{"compound": "Ru5ZnAl6", "space_group": "Immm", "method": "r2SCAN meta-GGA", "field gradient Vzz (Zn) [×10²¹ V/m²]": 3.65, "field gradient's asymmetry (Zn)": 0.84, "quadrupole coupling size (Zn) [MHz]": 10.8, "highest NQR line (Zn) [MHz]": 2.92}